Calculated properties

- non-crystalline Ge0.28Si0.09Se0.63: HSE (remark: a learned potential made the glass) calculated gap without tail states 2.299 eV